Calculations on rhombohedral aluminum rhodium oxide AlRhO2 in R-3m with DFT (r2SCAN) yield a magnetisation of 0.11 T and a spin polarisation at Fermi level of -62 %. Calculations on MnPt2Au in I4/mmm with DFT (r2SCAN) yield a volume of 16 Å³ per atom. With hybrid DFT (HSE06), we obtain for indium-site tin in monoclinic copper indium gallium selenide Cu3In2GaSe6 in C2 (2b (0, 0.75, 0.5)) a transition level above valence band (+1/0) of 0.95 eV and a transition level below conduction band (+1/0) of 0.00 eV. With r²SCAN+rVV10, we obtain for monoclinic RbThSe2Cl in P21/m an electron density of states mass of 1.8 m_e, an effective density of conduction states at 300 K of 6.1e+19 per cm³, a distance to the next conduction band of 0.25 eV, a hole mass of 3.6 m_e, a hole density of states mass of 5.7 m_e and an effective density of valence states at 300 K of 3.5e+20 per cm³.